DFT results

| Compound | Space group | Case | Method | Remark | Defect formation energy at mid-gap [eV] |
|---|---|---|---|---|---|
| Cs3Tb2DyS6 | C2/m | cesium-on-terbium antisite defect, in the growth that favours it most | r²SCAN+rVV10 with HSE06 band edges | further charges may be stable | 2.25 |
| Ba5Pt2O9 | P321 | Cl on O's site, site 6g at 0.18 0.49 0.03, in the growth that favours it most | r²SCAN with HSE06 band edges | - | 2.41 |
| open-framework silicon (Si24) | - | native silicon interstitial, in the growth that favours it most | r²SCAN with HSE06 band edges | - | 2.75 |
| beta-potassium borohydride | - | strontium incorporated on the potassium sublattice, in equilibrium with the phases into which the crystal would decompose | r²SCAN with HSE06 band edges | - | 0.21 |
| Cd2SnSiP4 | I-4 | thulium incorporated on the cadmium sublattice, site 2c at 0 0.5 0.25, in the growth that favours it most | r²SCAN with HSE06 band edges | - | 1.53 |
| Cu6TaNbSe8 | F-43m | niobium-on-tantalum antisite defect, in the growth that favours it most | r²SCAN with HSE06 band edges | - | 0.07 |
| chalcostibite copper antimony disulfide | Pnma | fluorine incorporated on the sulfur sublattice, site 4c at 0.38 0.25 0.6, in the growth that favours it most | r²SCAN+rVV10 with HSE06 band edges | further charges may be stable | 1.19 |
| Bi6ZnO7(PO4)2 | C2 | iron incorporated on the zinc sublattice, in the growth that favours it most | r²SCAN with HSE06 band edges | - | -0.48 |
| Sb2S3 (antimony trisulfide) | C2/m | aluminum incorporated on the antimony sublattice, site 4i at 0.13 0 0.49, in the growth that favours it most | r²SCAN+rVV10 with HSE06 band edges | further charges may be stable | 0.75 |
| MgHgSn2As4 | I-4 | lithium incorporated on the mercury sublattice, in the growth that favours it most | r²SCAN+rVV10 with HSE06 band edges | - | 0.52 |
| Sr3P6O6N8 | P-3 | native oxygen interstitial, in equilibrium with the phases into which the crystal would decompose | r²SCAN with HSE06 band edges | - | 1.90 |
| BiRhSe | P213 | interstitial H, in the growth that favours it most | r²SCAN with HSE06 band edges | - | 1.12 |